- MnNi3Cr8O16 (Pmm2): PBE+U (remark: another spin order may be lower) magnetic moment 3.00 μB/formula unit
- tetragonal SmNi2Si2 (I4/mmm, tetragonal): DFT (PBEsol) (remark: 4f moments left out) magnetic moment per formula unit 0.00 μB
- triclinic NaLi3MoO5 (P-1, triclinic): r2SCAN meta-GGA net moment 0.00 μB/formula unit
- cubic MnN (F-43m, cubic): r2SCAN meta-GGA magnetic moment per formula unit 0.00 μB